Calculated properties

When B2 CaTl is calculated with DFT (PBEsol), the bulk modulus is 37 GPa. When the (001) surface of Na3SbS4 in I-43m (17.8 Å film) is calculated with DFT (LDA), the surface ionisation energy is 6.17 eV. When CoTl8O in P4/nmm is calculated with DFT (r2SCAN), the theoretical density is 10.59 g/cm³, the signed distance to the hull of all other phases (positive above) is 102 meV/atom, the cohesive energy of the solid is 2.56 eV/atom and the density of states at the Fermi level is 0.39 per eV per atom. When 3R-zirconium dichloride is calculated with Boltzmann transport at a constant relaxation time (r2SCAN's bands fitted to HSE06's, with spin-orbit coupling), the maximum n-type power factor at 600 K (τ = 10 fs) is 47.0 μW/(cm K²), the n-type PF_max (best axis, 600 K, τ = 10 fs) is 48.6 μW/(cm K²), the peak thermoelectric power factor (PF) for holes at 600 K with a constant relaxation time of 10 fs is 32.0 μW/(cm K²), the p-type PF_max (best axis, 600 K, τ = 10 fs) is 47.8 μW/(cm K²), the transport effective mass of electrons for n = 10²⁰ cm⁻³ at 600 K is 0.94 mₑ and the constant-relaxation-time thermoelectric power for 10²⁰ electrons/cm³ at 600 K is -309 uV/K. We ran DFT (PBEsol) on hcp rhenium in P63/mmc and found that its electronic density of states near the Fermi level (within about 0.2 eV) is 0.788 states/eV per atom, its free-carrier plasma energy averaged over all directions is 7.746 eV, its in-plane Drude plasma frequency is 7.122 eV, its Drude plasma energy ħω_p along the c axis is 8.862 eV, its direction-averaged ρλ is 5.823 10⁻¹⁶ Ω m² and its basal-plane ρλ is 6.855 10⁻¹⁶ Ω m². When cubic sodium tantalate is calculated with rev-vdW-DF2, the magnetic moment is 0.00 Bohr magnetons per atom. When Ti2TaC3 in P-3m1 is calculated with DFT (r2SCAN), the volume is 10.5 Å³/atom. When Cd4P6ICl in C2 is calculated with revPBE (remark: doubtful: it includes the strain energy of another functional's geometry), the excess enthalpy over a mechanical mixture of C2/c Cd2P3Cl and C2/c Cd2P3I is 2.340 meV/atom.